Computed values

At the r2SCAN+rVV10 level, PtSnSe4 [C2/m, no. 12] (evaluated at temperature T = 300 K) shows an ω at 50% κph accumulation of 53 cm^-1 and an ω at 90% κph accumulation of 106 cm^-1.

At the r2SCAN+U level, CrTiV2O6 [R3, no. 146] shows an E_above_hull of 14 meV per atom and a density of 4.87 g/cm^3.

According to r2SCAN+rVV10, PbUS3 [Pnma] has a saturation magnetic polarisation Js of 0.17 T and a spin polarization at the Fermi level of 100 %.

According to r2SCAN+rVV10, SrIn2S4 (strontium indium sulfide) [Fddd, no. 70] has a calculated band gap of 2.6 eV.

At the r2SCAN+rVV10, against HSE06's band edges level, the P_Te defect in CdBe4Te5 [I-4m2, no. 119] shows an acceptor level above the VBM of 0.21 eV and an energy separation between the deepest defect level and the nearest band edge of 0.21 eV.

According to r2SCAN + SOC, C9H12N4O2S [C2/m, no. 12] has a bandgap (r2SCAN, SOC included) of 2.86 eV.

According to r2SCAN+rVV10, CdTe(111)B/SrCaSn(100) has a work per unit area to separate the interface into two free surfaces of 1.19 J/m^2, a smallest cross-interface atomic separation of 2.83 Å and an interface dipole potential of 1.94 eV.

At the r2SCAN level, Dy2PbN [P63/mmc, no. 194] shows an E_form of -1.3 eV per atom.

At the r2SCAN level, ordered Mg0.5Cd0.5I [P63/mmc, no. 194] (remark: without LO-TO splitting) shows a highest-frequency Γ mode without LO–TO splitting of 293 cm^-1.

At the r2SCAN + SOC level, hole carriers in Bi2TeO6 [Cmce, no. 64] shows a thermopower at 900 K for a doping level of 1e+18 cm⁻³ of 809 μV K⁻¹, a thermopower at 900 K for a doping level of 1e+19 cm⁻³ of 611 μV K⁻¹, a thermopower at 900 K for a doping level of 1e+20 cm⁻³ of 412 μV K⁻¹ and a thermopower at 900 K for a doping level of 1e+21 cm⁻³ of 216 μV K⁻¹.

At the r2SCAN level, Sr2Pt4GaAs3 [P-4m2] shows an interband imaginary permittivity ε″ at 3 eV of 7.3 and an interband imaginary permittivity ε″ at 5 eV of 6.3.

At the r2SCAN+U level, Gd2Cu(SeO3)4 [P21/c, no. 14] shows a mean atomic spin moment of gadolinium including its induced spin density of 7 Bohr magnetons and a mean atomic spin moment of copper including its induced spin density of 1 Bohr magnetons.

At the r2SCAN level, ScMg3Pd2 [Pmc21, no. 26] shows a NN Mg–Pd separation of 2.64 Å and a NN Sc–Pd separation of 2.79 Å.

According to HSE06, Li3LaN2 [Pmc21, no. 26] has a calculated Eg^dir of 2.48 eV.

According to r2SCAN, RbGe3NbO9 [P-6c2, no. 188] has an ordinary refractive index of 1.739 and a refractive index nc (E ∥ c) of 1.839.

According to r2SCAN, Hf3CPN [P-3m1, no. 164] has a real part of the dielectric function at 633 nm of -8.8 and an imaginary part of the dielectric constant at a wavelength of 633 nm of 14.

At the r2SCAN+D4 level, rhombohedral Bi2Se3 [R-3m] (no spin) shows an E_form of -0.4 eV per atom. When Bi2Se3 (R-3m) is measured, the formation enthalpy is -139.95 kJ/mol.

At the r2SCAN+rVV10 level, Ba2CuO3 [Immm, no. 71] (uniaxially strained by +1% along [001]) shows a calculated band gap of 0.0 eV.

According to the RPA on formation and cohesion (on r2SCAN's orbitals), Ca2TeBr2 [P-3m1, no. 164] has an energy of formation from the elements within the RPA of -2.13 eV per atom and an E_coh (RPA) of 3.67 eV per atom.

According to r2SCAN, Ti2V2C3 [C2/m, no. 12] has an average interband dielectric loss factor ε″ over the 800–2500 nm band of 38.

At the r2SCAN level, Nb2MoSb [Ama2, no. 40] (remark: metallic, and in good metals electrons carry most of the heat) shows a Pugh's ratio B/G of 1.94, a longitudinal sound velocity of 5.96 km s⁻¹, a shear-wave speed cs of 3.29 km s⁻¹, an average sound velocity of 3.67 km s⁻¹, a Debye temperature TD of 419 K and a minimum lattice thermal conductivity of 1.0 W/(m·K).

According to r2SCAN, MgCoGe [P4/nmm] has an E_form of -0.2 eV per atom.

According to PBEsol, NiGeN2 [P63/mmc, no. 194] has an elastic tensor component C33 of 538.5 GPa, an elastic tensor component C44 of 98.98 GPa, a Poisson's ratio (Voigt–Reuss–Hill average) of 0.278, a speed of sound (longitudinal, polycrystalline) of 7.132 km s⁻¹, a vt (polycrystal) of 3.955 km s⁻¹ and a θD from elastic constants of 603.9 K.

At the r2SCAN level, GaCr2Ti2S8 [Imm2, no. 44] shows a g(EF) of 0.061 per eV per atom.

According to LDA, Ag4Al3 [Immm] (-2% biaxial strain in the (001) plane) has a density of states N(E) averaged over approximately EF ± 0.2 eV of 0.251 states/eV per atom.

According to HSE06, CuHfAs2 [R-3m, no. 166] has a volume per atom of 19 Å³/atom.

According to r2SCAN+rVV10, TiSe5 [Cmcm] (at 300 K) (remark: metallic, and in good metals electrons carry most of the heat; the lattice part leaves out scattering by electrons, so may be too high) has an a-axis lattice thermal conductivity of a single 100 nm grain of 6.0 W/(m·K), a grain-interior phonon thermal conductivity parallel to b at 100 nm grain size of 0.51 W/(m·K) and a c-axis κph within one 100 nm crystallite of 2.3 W/(m·K).

According to r2SCAN, Ba2LaAg2TaO8 [P4/mmm, no. 123] has an Ag 4d partial density of states at the Fermi level per eV per Ag atom of 0.31, a Ba 5d partial density of states at the Fermi level per eV per Ba atom of 0.002, a La 5d partial density of states at the Fermi level per eV per La atom of 0.015, a La 4f partial density of states at the Fermi level per eV per La atom of 0.007, a Ta 5d partial density of states at the Fermi level per eV per Ta atom of 0.002 and an O 2p partial density of states at the Fermi level per eV per O atom of 0.083.

According to PBEsol, Hf2Pd3Ag [P4mm, no. 99] has an E_form of -0.7 eV per atom.

At the r2SCAN+rVV10 level, Cs2PuO2Cl4 [C2/m] shows a single-axis rms displacement u_rms (Cs, 0 K) of 0.051 Å, a single-axis rms displacement u_rms (Pu, 0 K) of 0.037 Å, a single-axis rms displacement u_rms (O, 0 K) of 0.076 Å and a single-axis rms displacement u_rms (Cl, 0 K) of 0.066 Å.

At the r2SCAN with HSE06 band edges level, an YB12 contact on CdZnTe2(001) (remark: this method failed its lab check) shows an electron injection barrier of 0.69 eV and a hole injection barrier of 0.79 eV.

According to r2SCAN+rVV10, amorphous Zr74Si26 oxide (remark: a learned potential made the glass) has an ε∞ of 3.99 and a relative permittivity εr (static) of 16.5.